Calculated properties

Crystal; Space group; Method; Remark; Result
CoNi2Si6; Immm, no. 71; GFN1-xTB (tight binding); -; "unit cell volume (18 atoms) 259.1 Å³; volume per atom 14.39 Å³"
Rh3Sn; Fmmm, no. 69; DFT-PBEsol; doubtful: it relaxed to a cell whose proportions differ from the given one's by over 8%; conventional cell volume (Z = 4) 238.0 Å³
AgBiI4; Imma; PET-MAD-S 1.6+D3(BJ) (machine-learned potential); -; "unit cell volume 903.6 Å³; number of atoms in the cell 24"
InAlAsSb; P3m1, no. 156; MACE-MPA-0 (machine-learned potential); -; "conventional cell volume 117.6 Å³; number of formula units Z 1"
Fe3Al2B2; Cmmm, no. 65; DFT (r2SCAN); -; volume of the conventional unit cell (Z = 2) 136.0 Å³
B20 MnSi; P213, no. 198; AM05; doubtful; "cell volume 88.70 Å³; number of formula units Z 4; volume per atom 11.09 Å³"
eta-Ti4Ni2O; -; rev-vdW-DF2; -; "volume of the conventional unit cell 1425 Å³; number of atoms in the cell 112"
Ca2Co2Cl; P63/mmc, no. 194; DFT (r2SCAN); -; volume of the unit cell (Z = 2) 211.4 Å³
HfIr2; I41/amd; DFT (r2SCAN); -; "unit-cell volume 383.0 Å³; number of atoms in the cell 24"
Heusler Ni2MgIn; Fm-3m, no. 225; DFT-PBE; -; unit cell volume (Z = 4) 237.4 Å³
TaMo3; P4/nmm, no. 129; rSCAN; -; "volume of the unit cell 129.4 Å³; number of atoms in the cell 8"
HfZrSb; Pnma, no. 62; DFT (r2SCAN); -; unit cell volume (Z = 4) 267.4 Å³